DFT results

Pb2P2Se6 (space group #14) by r2SCAN+rVV10 → magnetic moment 0.00 μB/formula unit
příbramite (CuSbSe2) (space group Pnma) by r2SCAN+D4 → net moment 0.00 μB/formula unit
Ni5CuCo6 (space group #71) by r²SCAN (remark: another spin order may be lower) → net magnetic moment 14.66 μB/formula unit
La2MnAu3Ge4 (space group P-4m2) by r²SCAN → net moment per formula unit 4.20 μB
GeTe (space group Pnma) by r²SCAN → net magnetic moment 0.00 μB/formula unit
IrRh3La2Sb4 (space group #115) by r²SCAN → magnetic moment 0.78 μB/formula unit
NbTiBa2O6 (space group #225) by r²SCAN → total magnetic moment 0.00 μB per formula unit
Ga2SrGeO6 (space group #12) by r²SCAN → total magnetic moment 0.00 μB per formula unit
Mg3Cd (space group I4/mmm) by r²SCAN → net magnetic moment 0.00 μB per formula unit
CuNaF4 (space group #14) by r²SCAN → magnetic moment 0.00 μB/formula unit
LaOTe (space group #129) by LDA → magnetic moment 0.00 μB/formula unit
CoAg8 (space group #139) by PBEsol+SOC (remark: not the ground state) → net moment per formula unit 1.65 μB